Simulation summary

Q: What does r2SCAN+U give for Fe1 O3 Ti1 (space group P-1, triclinic)?
A: The wavenumber of the softest optical phonon is 171 1/cm.